Computed values

## ScMgGe in Pnma
r²SCAN results
volume of the conventional unit cell (12 atoms): 234.2 Å³
volume per atom: 19.52 Å³

## ordered Sr0.5Ca1.5AuSb in P-4m2
r²SCAN results
volume of the conventional unit cell (8 atoms): 218.8 Å³

## Ag2TeI6 in R-3
HSE06+D3 results
volume of the conventional unit cell (hexagonal axes, 27 atoms): 992.0 Å³

## Bi4O3(BO3)2 in P2_1/c
PBE0 results
volume of the conventional unit cell: 825.6 Å³
number of atoms in the cell: 60

## Hf4Fe3Ir in P4/mmm
r²SCAN results
volume of the conventional unit cell (8 atoms): 127.9 Å³
volume per atom: 15.99 Å³

## Cu5Ga5O10N2 in P2/m
r²SCAN+U+rVV10 results
volume of the conventional unit cell: 268.4 Å³
number of atoms in the cell: 22

## potassium iodate in Pmn2_1
PBE0-1/3+SOC results
volume of the conventional unit cell: 180.0 Å³
number of formula units Z: 2

## Ti3Ru2Pd2 in I4/mmm
r²SCAN results
volume of the conventional unit cell (14 atoms): 206.8 Å³
volume per atom: 14.77 Å³